Calculated properties

formula & space group & functional & remark & result \\
\hline
FeNiAs & P4/nmm & r²SCAN & - & cell volume 77.40 Å³; number of formula units Z 2; volume per atom 12.90 Å³ \\
NaAg$_2$ & Fd$\bar{3}$m & GGA-PBEsol & - & cell volume V 483.3 Å³; number of formula units Z 8; volume per atom 20.14 Å³ \\
Au$_2$HgGeTe$_4$ & I$\bar{4}$2m & GGA-PBEsol & - & unit cell volume 495.7 Å³; number of formula units Z 2 \\
ReNiSn & F$\bar{4}$3m & GGA-PBEsol & - & volume of the conventional unit cell (12 atoms) 199.8 Å³; volume per atom 16.65 Å³ \\
ZrTi$_3$Si$_4$ & Pm & LDA & - & cell volume V 119.4 Å³; number of formula units Z 1 \\
ordered CoSn$_{1.5}$Si$_{0.5}$ & Pn$\bar{3}$m & r²SCAN & - & cell volume V (12 atoms) 212.6 Å³ \\
Ba$_6$ZnAu & I4/mmm & PET-MAD-S 1.6 (machine-learned potential) & - & unit cell volume 749.0 Å³; number of atoms in the cell 16 \\
Si5N2Te2Cl10 & P1 & PBE+D3 & - & conventional cell volume (19 atoms) 554.6 Å³ \\
Rb2MgH4 & I4/mmm & SevenNet-0 (machine-learned potential) & - & cell volume V 253.9 Å³; number of formula units Z 2 \\
cuprostibite (Cu$_2$Sb) & - & PET-OMAD-S (machine-learned potential) & - & conventional cell volume (Z = 2) 94.60 Å³; volume per atom 15.77 Å³ \\
CeCuOSe & P4/nmm & GGA-PBEsol & - & unit-cell volume (8 atoms) 132.5 Å³ \\
RhMn & R-3m & GGA-PBEsol & not the ground state; doubtful & unit cell volume (hexagonal axes, Z = 6) 144.4 Å³ \\
TiNbGaC & Pm & GGA-PBEsol & - & conventional cell volume 109.7 Å³; number of formula units Z 2 \\
InCu$_7$O$_4$ & C2/m & SevenNet-l3i5 (machine-learned potential) & doubtful: it relaxed to a cell whose proportions differ from the given one's by over 8% & volume of the unit cell 328.8 Å³; number of atoms in the cell 24 \\
YIrGa$_4$ & Pmma & r²SCAN & - & unit-cell volume 214.4 Å³; number of formula units Z 2 \\
Li2Ta3N5 & C2/m & GGA-PBEsol & - & conventional cell volume 391.3 Å³; number of atoms in the cell 40 \\
Nb$_4$Ru$_4$CN$_3$ & P$\bar{1}$ & r²SCAN & - & volume of the conventional unit cell 288.9 Å³; number of atoms in the cell 24 \\
MgBi$_4$O$_8$ & P$\bar{1}$ & r²SCAN+D3(BJ)-ATM & - & unit cell volume (Z = 1) 195.7 Å³ \\
Rb$_2$Au$_6$SnSi & R3m & r²SCAN & - & volume of the conventional unit cell (hexagonal axes, 30 atoms) 769.9 Å³; volume per atom 25.66 Å³ \\
Mg$_{16}$FeAl$_{12}$ & R3m & r²SCAN & - & unit cell volume (hexagonal axes) 1681 Å³; number of formula units Z 3; volume per atom 19.32 Å³ \\
ScNi$_2$P$_2$ & P4/nmm & r²SCAN & - & cell volume V (Z = 2) 132.4 Å³ \\
Sr$_6$Ge$_2$ON & P2$_1$/c & r²SCAN+rVV10 & - & cell volume V (Z = 2) 521.0 Å³ \\
Ba$_2$SrBiP & P$\bar{6}$m2 & r²SCANh & - & cell volume V 198.5 Å³; number of formula units Z 1; volume per atom 39.70 Å³ \\
rhombohedral AgBiSe$_2$ & - & GGA-PBE & - & unit-cell volume (hexagonal axes, Z = 3) 303.2 Å³ \\
MgIn$_2$Se$_2$Te$_2$ & C2 & GGA-PBEsol & - & unit cell volume (Z = 2) 438.5 Å³ \\
Mg3RhCu2 & P4/mmm & r²SCAN & - & cell volume V (6 atoms) 90.40 Å³ \\
Sc$_4$Al$_2$N & I4/mmm & r²SCAN+rVV10 & - & unit-cell volume 273.4 Å³; number of atoms in the cell 14; volume per atom 19.53 Å³ \\
Na$_2$Ni$_3$S$_4$ & Fmmm & r²SCAN & - & cell volume V 649.8 Å³; number of atoms in the cell 36 \\
InAlPAs & Pmm2 & r²SCAN & - & unit cell volume 96.59 Å³; number of atoms in the cell 4; volume per atom 24.15 Å³ \\
Ta$_4$MoC$_5$ & R$\bar{3}$m & PET-OMat-S (machine-learned potential) & - & cell volume (hexagonal axes, Z = 3) 332.0 Å³; volume per atom 11.07 Å³ \\
Mo2Ru & P4/mmm & PET-MAD-S 1.6 (machine-learned potential) & - & volume of the conventional unit cell (6 atoms) 90.10 Å³; volume per atom 15.02 Å³ \\
Ca$_3$InO & Pm$\bar{3}$m & SevenNet-0 (machine-learned potential) & - & unit cell volume 115.4 Å³; number of formula units Z 1 \\